With r2SCAN, we obtain for TiAuAl2 (P4/mmm) (face: (1 0 2)) a surface energy of the most stable (102) termination of 1.15 J/m^2 and a work function of the most stable (102) termination of 4.56 eV.